r²SCAN run on LiLa2O6P in P2/c finished: total spin moment = 0.00 μB per formula unit
BEEF-vdW run on Pt3Ni4 in Immm finished: total spin moment = 3.91 μB/formula unit
SCAN run on Mn2NCl in P-4m2 (remark: another spin order may be lower) finished: magnetic moment = 6.33 μB/formula unit
r²SCAN run on Al3Tl4Ge3O12F in P-43n finished: total magnetic moment = 0.00 μB/formula unit